First-principles data

formula  symmetry  system  theory  Seebeck coefficient (1e+18 cm⁻³ doping, 600 K) [μV/K]  Seebeck coefficient (1e+19 cm⁻³ doping, 600 K) [μV/K]  Seebeck coefficient (1e+20 cm⁻³ doping, 600 K) [μV/K]  Seebeck coefficient (1e+21 cm⁻³ doping, 600 K) [μV/K]
Ca3Ga2As4  Pnnm  electrons  HSE06 with spin–orbit coupling  -475  -302  -170  -32